Formula	Symmetry	System	Theory	Result
CaZnO2	Pmmn	-2.4% biaxial strain in the (001) plane	PET-OMAD-S (machine-learned potential)	mean atomic volume 11 Å3/atom
TlMnCr2O8	C2/m	-	r2SCAN+U	mean Bader atomic volume of thallium 29.2 Å3; mean Bader atomic volume of manganese 7.7 Å3; mean Bader atomic volume of chromium 7.3 Å3; mean Bader atomic volume of oxygen 16.2 Å3
TaMnAu6	C2/m	-	HSEsol	average DOS within approximately ±0.2 eV of the Fermi level 0.300 states/eV per atom; spin polarization near E_F -11.55 %; largest atomic spin magnetic moment 4.564 μ_B
Cs3As	P63cm	-	SCAN	ΔH_f -0.4 eV/atom
Ca2MgRu2	Immm	-	hybrid DFT (HSE06)	average DOS within approximately ±0.2 eV of the Fermi level 0.264 states/eV per atom
ZrCuSn	P63mc	-	PET-OMAD-S (machine-learned potential)	lowest zone-center optical phonon frequency (negative if imaginary) 99.80 cm-1
Co2VO5	C2/c	-	r2SCAN+U	computed energy band gap 0.6 eV
NiSiO3 (nickel metasilicate)	C2/c	-	r2SCAN+U	shear modulus G 60.7 GPa; Young's modulus of elasticity 157 GPa; Poisson's coefficient ν 0.29; theoretical density 4.17 g/cm³; bulk modulus −V(∂P/∂V) 123 GPa; universal anisotropic index 0.63
B7NAs6	I-4m2	-	DFT (r2SCAN)	mean atomic volume 13 Å3/atom
Ca3Cu2Zn4	C2/m	-	DFT (r2SCAN)	incompressibility 51 GPa
ScTi4N5	R-3m	-	DFT (r2SCAN)	magnetic moment 0.0 μB per atom
HoMn6Ge6	P6/mmm	-	DFT (r2SCAN)	electric field gradient (EFG) V_zz at manganese nuclei -4.27 ×10²¹ V/m²; Mn-site field-gradient asymmetry parameter 0.72; magnitude of the Mn quadrupole coupling constant 34.1 MHz; highest NQR transition frequency for Mn 9.44 MHz
FeSn2V3(PO4)6	P1	-	r2SCAN+U shifted to the HSE06 gap	computed absorption edge offset above E_g 0.03 eV; photon energy at which the direct absorption coefficient reaches 10 μm⁻¹ 2.16 eV; α at 589 nm (direct transitions only) 0.00 per μm; ideal solar cell efficiency η (thickness L = 0.5 μm, direct absorption) 15.2 %
La4Cd2TlIn	R-3m	-	DFT (r2SCAN)	N(E_F) with SOC 0.55 per eV per atom
In2Ga5Sb7	R3m	-	hybrid DFT (HSE06)	computed energy band gap 0.3 eV
film of cubic ZrO2(111) on tetragonal BaS3(100)	-	-	r2SCAN+rVV10	work of separation 0.60 J m-2; shortest distance across the interface 2.43 Å; dipole potential step across the interface -0.06 eV